r2SCAN+rVV10 predicts that CaCl6LaNa (#163) has a theoretical least direct gap of 4.99 eV.